Calculated properties

Q: What does r²SCAN give for EuMg3Ge3 [Cmcm]?
A: The ρλ figure of merit along the worst transport axis is 357 ×10⁻¹⁶ Ω m².

Q: What does r²SCAN give for Pd2PtSb [P4/mmm]?
A: The ρλ figure of merit along the worst transport axis is 15.1 ×10⁻¹⁶ Ω m².

Q: What does r²SCAN give for orthorhombic Mg4 Rh4 Y3 [Immm]?
A: The ρλ figure of merit along the worst transport axis is 28.2 ×10⁻¹⁶ Ω m².

Q: What does r²SCAN give for orthorhombic Ag1 Au2 Ca6 [Immm]?
A: The ρλ figure of merit along the worst transport axis is 32.7 ×10⁻¹⁶ Ω m².

Q: What does r²SCAN give for monoclinic Au2 C1 La6 O1 [P2_1/c]?
A: The ρλ figure of merit along the worst transport axis is 32.4 ×10⁻¹⁶ Ω m².

Task: estimate the r²SCAN result for orthorhombic Au1 Cu3 Pd4 [Pmma].
Answer: ρλ figure of merit along the worst transport axis 15.7 ×10⁻¹⁶ Ω m²

Q: What does r²SCAN give for hexagonal Al1 Mn6 P4 [P-6m2]?
A: The ρλ figure of merit along the worst transport axis is 39.5 ×10⁻¹⁶ Ω m².

Task: estimate the r²SCAN result for orthorhombic B4 Cr2 Ti1 [Immm].
Answer: ρλ figure of merit along the worst transport axis 18.1 ×10⁻¹⁶ Ω m²

Task: estimate the r²SCAN result for rhombohedral Ag1 Cu2 Ga1 Sc4 [R-3m].
Answer: ρλ figure of merit along the worst transport axis 12.9 ×10⁻¹⁶ Ω m²

Q: What does r²SCAN give for tetragonal Pt1 Zr5 [P4/mmm]?
A: The ρλ figure of merit along the worst transport axis is 18.5 ×10⁻¹⁶ Ω m².

Q: What does r²SCAN give for tetragonal Ag2 Cu1 S4 Sn1 [I-4]?
A: The ρλ figure of merit along the worst transport axis is 26.3 ×10⁻¹⁶ Ω m².

Task: estimate the r²SCAN result for Sc10Sn3Te3 [P-62m].
Answer: ρλ figure of merit along the worst transport axis 49.1 ×10⁻¹⁶ Ω m² and transport spin polarization 61 %

Q: What does r²SCAN give for hexagonal Ga1 Pd2 Y1 [P6_3/mmc]?
A: The ρλ figure of merit along the worst transport axis is 16.1 ×10⁻¹⁶ Ω m².

Q: What does r²SCAN give for tetragonal Nb5 O8 Sr1 [P4/m]?
A: The ρλ figure of merit along the worst transport axis is 45.2 ×10⁻¹⁶ Ω m².

Task: estimate the r²SCAN result for rhombohedral B1 Zr2 [R3m].
Answer: ρλ figure of merit along the worst transport axis 49.7 ×10⁻¹⁶ Ω m²

Task: estimate the r2SCAN+rVV10 result for RbBaCrS4 [P21/m].
Answer: ρλ figure of merit along the worst transport axis 281 ×10⁻¹⁶ Ω m² and transport spin polarization 100 %